DFT results

With PBEsol, we obtain for Ga2AsPS6Se2 [P1] a volume of the unit cell of 281.9 Å³, a number of atoms in the cell of 12 and a volume per atom of 23.49 Å³.

With HSE06, we obtain for MgTaAu6 [P4/mmm] a volume of the unit cell (Z = 1) of 140.7 Å³.

Calculations on perovskite potassium magnesium trifluoride with WC yield a volume of the unit cell (5 atoms) of 64.68 Å³.

Calculations on BaInIO6 [P312] with r2SCAN yield a volume of the unit cell (Z = 1) of 145.6 Å³.